Calculated properties

Crystal, Theory, Remark, V_t shift [V], Thickness increase [angstrom], Formation energy per cation from the crystalline oxide [eV]
"amorphous SiO₂/largely crystalline HfO₂ stack with an Ge–Ba oxide layer, 75% Ge and 25% Ba", r²SCAN, a learned potential made the glass, -0.513, 2.771, -0.357
"amorphous SiO₂/largely crystalline HfO₂ stack with an Ag–Mo oxide layer, 75% Ag and 25% Mo", r²SCAN, a learned potential made the glass, -0.892, 2.558, -0.112
"amorphous SiO₂/largely crystalline HfO₂ stack with an B–Dy oxide layer, 50% B and 50% Dy", r²SCAN, a learned potential made the glass, -0.361, 2.339, -0.075
"amorphous SiO₂/largely crystalline HfO₂ stack with an P–Dy oxide layer, 75% P and 25% Dy", r²SCAN, a learned potential made the glass, -0.463, 3.539, -0.771